Within GGA-PBEsol, Mg2La3Cd (Amm2) is found to have a unit cell volume of 336.0 Å³, a number of formula units Z of 2 and a volume per atom of 28.00 Å³.